r2SCAN meta-GGA gives hexagonal EuHgPb in No. 186 (remark: other calculations of this phase find no net moment) a total magnetic moment per formula unit of 7.02 μB.
r2SCAN meta-GGA gives Ca2Cu10H in Amm2 a magnetic moment of 0.00 μB per formula unit.
r2SCAN meta-GGA predicts that Sc4Ir7Ge6 in Im-3m has a net moment of 0.00 μB/formula unit.
r2SCAN+U predicts that orthorhombic perovskite TbFeO₃ (remark: 4f moments left out) has a total spin moment per formula unit of 0.00 μB.
r2SCAN meta-GGA gives tetragonal Ba₅B₃CN₅ in No. 107 a magnetic moment of 0.00 μB per formula unit.
r2SCAN+rVV10 predicts that Sr4SiTeS in I212121 has a total magnetic moment of 0.00 μB/formula unit.
r2SCAN meta-GGA gives orthorhombic UReB₄ in No. 47 a total magnetization per formula unit of 0.00 μB.
vdW-DF2 gives alabandite (MnS) (remark: in its own antiferromagnetic order) a magnetic moment of 0.00 μB per formula unit.